Simulation summary

Task: estimate the r²SCAN with HSE06 band edges result for a substitutional Br impurity at the Se site (Br$_{\mathrm{Se}}$) in orthorhombic Sc$_2$Se$_3$ (#70) (site 16e at 0.37 0.12 0.12, in the growth that favours it most) (remark: further charges may be stable).
Answer: formation energy for E$_F$ in the middle of the band gap -0.34 eV

Task: estimate the r²SCAN with HSE06 band edges result for Zr on Sr's site in tetragonal SrZrO3 (I4/mcm) (remark: further charges may be stable; The perfect crystal gains by a distortion that a defect or a carrier set off in another calculation, so it is probably unstable at 0 K, and these numbers are for the undistorted form).
Answer: PL band width W(300 K) for hole capture by the +1 state 0.64 eV